[r2SCAN] LiEuCu2F8 (I422): electron density of states mass = 16 m_e, effective density of conduction states at 300 K = 1.6e+21 per cm³, distance to the next conduction band of its spin = 4.73 eV, distance to the conduction bottom of the other spin = 1.47 eV, hole mass = 21 m_e, hole density of states mass = 8.7 m_e
[HSE06+SOC] YCuOS (P4/nmm, No. 129), mobile electrons: highest power factor over relaxation time (with a coefficient of at least 100 microvolt per K, 600 K) = 7.0 ×10¹⁰ W/(m K² s), highest power factor over relaxation time (with a coefficient of at least 100 microvolt per K, 900 K) = 14 ×10¹⁰ W/(m K² s)